At the r2SCAN level, Cu3Au-type InSc3 shows a unit-cell volume of 92.64 Å³ and a number of formula units Z of 1. At the r2SCAN level, GaAsO4 [C2221] shows a unit-cell volume of 355.7 Å³ and a number of atoms in the cell of 24. According to r2SCAN, SnSi3 [#156] has a cell volume V of 281.9 Å³ and a number of formula units Z of 3. According to r2SCAN, Ni9Fe [#83] has a conventional cell volume of 106.4 Å³ and a number of formula units Z of 1. At the LDA level, SnAu [#191] (remark: doubtful: it relaxed to a cell whose proportions differ from the given one's by over 8%) shows a volume of the conventional unit cell of 138.1 Å³ and a number of formula units Z of 3. According to r2SCAN+rVV10, RbAcTe4 [P4/nbm] has a unit cell volume (12 atoms) of 466.2 Å³. At the r2SCAN level, Ge5C7 [#8] shows a conventional cell volume of 295.3 Å³ and a number of formula units Z of 2. According to PBEsol, Zn2Cu2Ge [#164] has a volume of the conventional unit cell (Z = 1) of 71.30 Å³. According to PBEsol, Cd2PbSe2Te [#156] has a cell volume V (6 atoms) of 154.6 Å³. At the PBEsol level, Co2RuSi6 [#71] shows a unit cell volume of 238.4 Å³ and a number of atoms in the cell of 18. According to r2SCAN, HfZr5In8 [Cmmm] has a cell volume of 664.2 Å³ and a number of formula units Z of 2. According to HSE06, In3Cd2ZnMn [#12] has a conventional cell volume (14 atoms) of 325.3 Å³. At the optB86b-vdW level, WMoS2Se2 [#187] shows a unit cell volume of 115.0 Å³ and a number of formula units Z of 1. At the r2SCAN level, BeMoNb4Si2 [#140] shows a unit cell volume (Z = 4) of 487.0 Å³. At the PBE+D3(BJ) level, PbHgSeTe [P3m1] shows a unit cell volume (Z = 1) of 152.6 Å³. According to SevenNet-0+D3(BJ) (machine-learned potential), AlGa5Sb6 [#156] has a volume of the conventional unit cell of 346.2 Å³ and a number of formula units Z of 1. According to SCAN+rVV10, AlNi2Sr [#166] has a unit cell volume (hexagonal axes, Z = 3) of 231.3 Å³. According to r2SCAN+rVV10, HgRaBr4 [#141] has a unit cell volume (24 atoms) of 1012 Å³. At the r2SCAN+rVV10 level, NbZnGa2 [P4/mmm] shows a conventional cell volume of 60.68 Å³ and a number of formula units Z of 1. According to PBEsol, Ca2ScBiSn2O9 [Cmmm] has a conventional cell volume (Z = 2) of 394.9 Å³. At the r2SCAN level, PdZr2Ge2 [#127] shows a volume of the unit cell of 178.8 Å³, a number of atoms in the cell of 10 and a volume per atom of 17.88 Å³. According to r2SCAN, W2CO2 [#166] has a volume of the unit cell (hexagonal axes, 15 atoms) of 169.9 Å³. At the LAK level, Cd2SrSb2 [#164] shows a volume of the unit cell (Z = 1) of 164.1 Å³. According to AM05+SOC, Al3Rh2Ru [#123] has a volume of the unit cell (Z = 1) of 78.57 Å³ and a volume per atom of 13.10 Å³. According to PBEsol, Al3Cd2 [#164] has a cell volume V of 104.2 Å³ and a number of formula units Z of 1. According to r2SCAN, CuFeC [#2] has a unit cell volume of 535.2 Å³ and a number of formula units Z of 16. At the PBE level, CaH2 [#225] shows a cell volume of 160.2 Å³ and a number of formula units Z of 4. At the PBEsol level, Ni2Si [#189] shows a cell volume V (Z = 3) of 95.87 Å³. According to PBEsol, V2N [#141] has a volume of the unit cell of 125.3 Å³, a number of atoms in the cell of 12 and a volume per atom of 10.44 Å³. At the PBEsol level, IrMn3 [#223] (remark: not the ground state) shows a cell volume V of 93.48 Å³, a number of formula units Z of 2 and a volume per atom of 11.68 Å³. At the r2SCAN level, Sn2InPtBa [#44] shows a cell volume of 271.0 Å³ and a number of formula units Z of 2. According to PET-MAD-S 1.6 (machine-learned potential), Ag2TiHf [#99] has a volume of the conventional unit cell of 72.67 Å³ and a number of formula units Z of 1.